First-principles data

Formula, Symmetry, Method, Valence-band hole effective mass at an angle of 16° to the reciprocal axis c* [mₑ], Hole eff. mass (b direction) [mₑ], Hole eff. mass (16° from a) [mₑ]
IrSb₃S₆, P2₁/m, r2SCAN+rVV10, 0.72, 0.83, 1.9